Calculations on Mn16Rh15HgSi16 (Cm) with r2SCAN yield a unit-cell volume of 1353 Å³ and a number of atoms in the cell of 96.

Calculations on Cd1 Cl5 Cs1 Sn1 (#15) with r2SCAN+rVV10 yield a unit-cell volume (32 atoms) of 1074 Å³.

Calculations on Ag2 Ge1 O6 Te1 (#163) with r2SCAN yield a unit-cell volume of 256.6 Å³ and a number of atoms in the cell of 20.

With r2SCAN, we obtain for C1 Cs1 Np1 O5 (#194) a unit-cell volume (Z = 2) of 276.8 Å³.

With mBEEF, we obtain for Rh2CdSn3 (Fmmm) a unit-cell volume of 500.8 Å³, a number of atoms in the cell of 24 and a volume per atom of 20.87 Å³.

With r2SCAN, we obtain for Be1 Hf1 Si1 (#194) a unit-cell volume of 84.00 Å³ and a number of atoms in the cell of 6.

Calculations on alpha-Sn (Fd-3m) with AM05 yield a unit-cell volume (8 atoms) of 282.7 Å³.

Calculations on Cd1 In1 Sc1 Se4 (#16) with PBE yield a unit-cell volume of 213.3 Å³ and a number of atoms in the cell of 7.

Calculations on InGeTe3 (R-3) with rev-vdW-DF2 yield a unit-cell volume (hexagonal axes, 30 atoms) of 955.8 Å³.

With r2SCAN, we obtain for IrSi2 (Fm-3m) a unit-cell volume (12 atoms) of 183.0 Å³ and a volume per atom of 15.25 Å³.

With r2SCAN+rVV10, we obtain for As3 La1 Y2 (#164) a unit-cell volume of 156.4 Å³ and a number of atoms in the cell of 6.

With r2SCAN+U, we obtain for diiron trioxide (Fe2O3) (#206) a unit-cell volume of 836.0 Å³, a number of formula units Z of 16 and a volume per atom of 10.45 Å³.

With r2SCAN, we obtain for Hf2 Zn1 (#140) a unit-cell volume (Z = 4) of 230.8 Å³.

With PET-OMAD-S (machine-learned potential), we obtain for InGa3N4 (P-43m) a unit-cell volume of 98.80 Å³ and a number of formula units Z of 1.

Calculations on Hg1 Lu1 Se3 Tl1 (#63) with r2SCAN+rVV10 yield a unit-cell volume of 645.8 Å³ and a number of formula units Z of 4.

With MACE-MPA-0 (machine-learned potential), we obtain for Al2 La1 O6 Sc1 (#123) a unit-cell volume (Z = 1) of 103.7 Å³.

Calculations on Ca3 In2 Pd4 Sr1 (#1) with LDA yield a unit-cell volume of 220.6 Å³ and a number of formula units Z of 1.

With r2SCAN+SOC, we obtain for Hf1 N2 Ru1 Ti2 (#6) a unit-cell volume of 75.56 Å³ and a number of formula units Z of 1.

Calculations on Al2 Ba1 Pt1 (#166) with PET-OMat-S (machine-learned potential) yield a unit-cell volume (hexagonal axes) of 302.9 Å³, a number of formula units Z of 3 and a volume per atom of 25.24 Å³.

Calculations on rock salt magnesium telluride with PBE+D3 yield a unit-cell volume of 213.7 Å³, a number of formula units Z of 4 and a volume per atom of 26.71 Å³.

With PBEsol+D3, we obtain for gallium(III) antimonide (GaSb) a unit-cell volume of 228.7 Å³ and a number of formula units Z of 4.

Calculations on Ti2 W1 (#139) with PBE yield a unit-cell volume of 100.1 Å³ and a number of atoms in the cell of 6.

With r2SCAN, we obtain for Ge1 Si4 Sn1 (#8) a unit-cell volume of 587.6 Å³ and a number of formula units Z of 4.

With MACE-MPA-0 (machine-learned potential), we obtain for ordered Sn0.5Si0.5O2 (#166) a unit-cell volume (hexagonal axes) of 823.0 Å³ and a number of atoms in the cell of 36.

With PBEsol, we obtain for Sc4ZrN4 (I4/m) a unit-cell volume (Z = 2) of 227.5 Å³.

With r2SCAN+rVV10, we obtain for F6 Li2 V1 (#136) a unit-cell volume (18 atoms) of 182.5 Å³.

Calculations on Ba2 Cu6 S5 (#115) with r2SCAN yield a unit-cell volume of 272.3 Å³ and a number of atoms in the cell of 13.

With r2SCAN, we obtain for EuIr2As2 (I4/mmm) a unit-cell volume of 195.7 Å³ and a number of formula units Z of 2.

Calculations on Ag2 Pt1 S4 Zn1 (#1) with r2SCAN+rVV10 yield a unit-cell volume of 329.8 Å³ and a number of formula units Z of 2.

With rev-vdW-DF2, we obtain for Se8 Ta2 V1 W1 (#156) a unit-cell volume of 255.6 Å³ and a number of atoms in the cell of 12.

With r2SCAN, we obtain for Ba1 Ir4 Sr3 Ta4 (#107) a unit-cell volume of 630.0 Å³ and a number of formula units Z of 2.

Calculations on chalcopyrite ZnSiSb2 with r2SCAN yield a unit-cell volume of 439.4 Å³, a number of formula units Z of 4 and a volume per atom of 27.46 Å³.